- CaIrAs in P-6m2, #187: PBEsol in-plane ρ_0 × λ (⊥ c) 7.881 10⁻¹⁶ Ω m², bulk resistivity × MFP, c direction 27.10 10⁻¹⁶ Ω m²
- rock-salt TiC in Fm-3m, +1.5% uniaxial strain along [001], other dimensions held: PBEsol in-plane ρ_0 × λ (⊥ c) 23.56 10⁻¹⁶ Ω m², bulk resistivity × MFP, c direction 23.15 10⁻¹⁶ Ω m², strain energy E_s 3.549 meV/atom, applied uniaxial stress (σ > 0 for tension) 7.546 GPa